crystal; symmetry; case; method; remark; formation energy with the Fermi level at midgap [eV]
monoclinic Ag3SbSe2S2; C2; substitutional Er on the Ag site, Wyck. 2a, frac. coords. 0 0 0, most defect-favoring growth limit; r2SCAN+rVV10 with HSE06 band edges; further charges may be stable; 2.07
ordered Mg0.5Cd0.5Te0.75Se0.25; C2; H interstitial (H(i)), in the growth regime where the defect forms most readily; r2SCAN+rVV10 with HSE06 band edges; -; 1.84
Sr2NO6H3; P-62m; Li interstitial (Li(i)), Δμ from equilibrium with the host's decomposition products; r2SCAN with HSE06 band edges; -; 1.22
ordered Cd0.75Zn0.25Se; P-43m; Li at the Zn position (LiZn), in the growth regime where the defect forms most readily; r2SCAN+rVV10 with HSE06 band edges; -; 0.30
MgSnSb2; I-42d; interstitial Sn, in the growth that favours it most; r2SCAN+rVV10 with HSE06 band edges; further charges may be stable; 1.88
CdCu2GeTe3S; Cm; Dy at the Cd position (DyCd), in the growth regime where the defect forms most readily; r2SCAN+rVV10 with HSE06 band edges; -; 1.99
ordered CuAlTe1.5S0.5; C2; Mg at the Al position (MgAl), in the growth regime where the defect forms most readily; r2SCAN+rVV10 with HSE06 band edges; -; 0.26
double perovskite Ca3TeO6; -; Nd at the Ca position (NdCa), 4e (0.23, 0.05, 0.74), under optimal growth conditions for forming this defect; r2SCAN with HSE06 band edges; -; -0.10